Computed values

formula & space group & method & result \\
\hline
Cs2TlAcBr6 & P21/c & r²SCAN+rVV10 & per-atom electron population of the occupied Ac(5f) states 0.4; DOS-weighted average of E − E$_{VBM}$ over occupied Ac 5f states -1.20 eV; per-atom electron population of the occupied Br(4p) states 5.5; DOS-weighted average of E − E$_{VBM}$ over occupied Br 4p states -1.39 eV \\
Li$_3$Sc$_2$(PO$_4$)$_3$ & P2$_1$/c & r²SCAN & per-atom electron population of the occupied Sc(3d) states 1.2; DOS-weighted average of E − E$_{VBM}$ over occupied Sc 3d states -3.32 eV; per-atom electron population of the occupied P(3p) states 1.0; DOS-weighted average of E − E$_{VBM}$ over occupied P 3p states -4.92 eV; per-atom electron population of the occupied O(2p) states 5.1; DOS-weighted average of E − E$_{VBM}$ over occupied O 2p states -2.59 eV \\
AsO$_2$ & C2/c & r²SCAN & per-atom electron population of the occupied As(4s) states 1.1; DOS-weighted average of E − E$_{VBM}$ over occupied As 4s states -8.20 eV; per-atom electron population of the occupied As(4p) states 1.4; DOS-weighted average of E − E$_{VBM}$ over occupied As 4p states -5.26 eV; per-atom electron population of the occupied O(2p) states 4.9; DOS-weighted average of E − E$_{VBM}$ over occupied O 2p states -3.29 eV \\
C$_{20}$H$_{22}$Cl$_2$N$_2$O$_6$PdS$_2$ & P$\bar{1}$ & r²SCAN+rVV10 & per-atom electron population of the occupied N(2p) states 1.8; DOS-weighted average of E − E$_{VBM}$ over occupied N 2p states -8.72 eV; per-atom electron population of the occupied H(1s) states 0.6; DOS-weighted average of E − E$_{VBM}$ over occupied H 1s states -6.03 eV; per-atom electron population of the occupied Pd(4d) states 8.9; DOS-weighted average of E − E$_{VBM}$ over occupied Pd 4d states -1.41 eV \\